Calculated properties

| formula | space group | theory | result |
|---|---|---|---|
| NbNi₂Be | #166 | r2SCAN | unit cell volume (hexagonal axes) 414.7 Å³; number of atoms in the cell 36 |
| Dy₂Pt₂In | #127 | PBE | volume of the conventional unit cell 222.5 Å³; number of formula units Z 2 |
| WIBr₂ | #63 | r2SCAN+U | volume of the unit cell 572.2 Å³; number of atoms in the cell 16 |
| Sr₂Al₂O₅ | #46 | r2SCAN | unit cell volume (Z = 4) 448.1 Å³ |